crystal & space group & method & remark & magnetic moment per formula unit [μB] \\
\hline
Mn2Pt5Zn & No. 55 & SOGGA & - & 8.55 \\
Y2MnFe3Ge4 & C222 & vdW-DF-C09 & another spin order may be lower & 4.72 \\
FeAl2B2 & No. 127 & r2SCAN & the magnetic order is undecided & 0.00 \\
CaLa4N4H & No. 87 & r2SCAN+rVV10 & - & 0.00 \\
In7Te10 & No. 155 & r2SCAN & - & 0.00 \\
Sn2SBr2 & No. 164 & r2SCAN+rVV10 & - & 0.00 \\
LiHf4Se8 & R-3m & r2SCAN+rVV10 & - & 0.00 \\
Ba6FeCoC8 & No. 2 & PBEsol & another spin order may be lower & 1.06 \\
Bi2Cd3OF10 & No. 5 & r2SCAN+rVV10 & - & 0.00 \\
spinel CdAl2S4 & - & r2SCAN+rVV10 & - & 0.00 \\
CsCrTe2 & R3m & WC & other calculations of this phase find no net moment & 3.0 \\
NiWSe2Cl2 & No. 156 & r2SCAN+rVV10 & the magnetic order is undecided & 2.00 \\
ScMnRu & No. 74 & r2SCAN & - & 0.00 \\
SrSnTe2 & C2/m & r2SCAN & - & 0.00 \\
MnFeSi8 & No. 65 & LDA & - & 0.28 \\
FeCo10B3 & No. 225 & r2SCAN & - & 17.42 \\
SrSc3As3 & R3m & r2SCAN & the magnetic order is undecided & 0.25 \\
BaZnIn3 & No. 107 & PBEsol & - & 0.00 \\
Ra2NpS4 & No. 55 & r2SCAN+rVV10 & - & 3.00 \\
CaTb2Zn3 & P4/mmm & r2SCAN+rVV10 & 4f moments left out & 0.00 \\
CoNi4Cu5 & P-6m2 & PBEsol & doubtful; another spin order may be lower & 1.72 \\
InSbS3 & No. 11 & r2SCAN+rVV10 & - & 0.00 \\
SrEuAsBr & No. 160 & r2SCAN+rVV10 & - & 7.0 \\
AcSb & No. 225 & r2SCAN+rVV10 & - & 0.00 \\
W2As3S4 & P312 & r2SCAN+rVV10 & - & 0.00 \\
V12PdGa3 & No. 47 & r2SCAN & - & 0.00 \\
SnBrF & Cmce & r2SCAN+rVV10 & - & 0.00 \\
NaFe3N & No. 99 & r2SCAN & - & 0.00 \\
CaFeO3 & No. 146 & r2SCAN & the magnetic order is undecided & 0.00 \\
Fe3Si2O8 & P21/c & r2SCAN & - & 0.00 \\
ScPd2Zn & No. 225 & r2SCAN & - & 0.00 \\
wolframite-type ScTaO4 & P2/c & r2SCAN+D4 & - & 0.00 \\